DFT results

crystal; space group; theory; result
Li4Sr4Bi3Sb; I4mm; r2SCAN meta-GGA; "volume of the conventional unit cell 696.3 Å³; number of atoms in the cell 24"
L12 TaRh3; -; DFT (PBEsol); cell volume (4 atoms) 56.90 Å³